HSE06+SOC run on Sr3Mo2N6 [Imm2], holes finished: Seebeck coefficient at 300 K (doping 1e+18 per cm³) = 651 μV/K, Seebeck coefficient at 300 K (doping 1e+19 per cm³) = 453 μV/K, Seebeck coefficient at 300 K (doping 1e+20 per cm³) = 255 μV/K, Seebeck coefficient at 300 K (doping 1e+21 per cm³) = 76 μV/K
r2SCAN+SOC run on Sc₂TiRh₅B₂ [No. 127] (remark: The undoped crystal's own electrons and holes change the coefficient by 10 μV/K or more up to 10²¹ per cm³ at 300 K, up to 10²¹ at 600 K and up to 10²¹ at 900 K, and the second set's often at heavier doping and lower temperature too. Those values, of which some even have their sign reversed, hang on the overlap, and on giving electrons and holes the same relaxation time. r2SCAN can close a real gap) finished: undoped carriers of each sign (300 K) = 5.5e+21 per cm³, undoped carriers of each sign (600 K) = 5.5e+21 per cm³, undoped carriers of each sign (900 K) = 5.6e+21 per cm³
r2SCAN run on NbCoRuZn (100) surface [No. 216], outermost layer a half-occupied layer of CoRu, subsurface NbZn finished: outer atoms move out from slab middle (Co) = -0.20 Å, outer atoms move out from slab middle (Ru) = -0.19 Å
r2SCAN run on Mg₂RhHg₂ [No. 139] finished: width of hyperbolic range = 0.00 eV, mean interband ε2 from 800 to 2500 nm = 36
r2SCAN+U run on RaCoPoO6 [C2] finished: electron effective mass = 11.00 m_e
r2SCAN+rVV10 with HSE06 band edges run on PtTe₂(0001) deposited on CuNbO₃(110) (remark: this method failed a lab check: a barrier's change between two metals on one substrate) finished: electron barrier = 0.305 eV, hole barrier = 1.94 eV
PBEsol run on GeSn₂ [No. 164] finished: volume = 30.7 Å³/atom
HSE06 run on B1 SrSe, lithium at an interstitial site finished: transition level above valence band (+1/0) = 3.02 eV, transition level below conduction band (+1/0) = 0.05 eV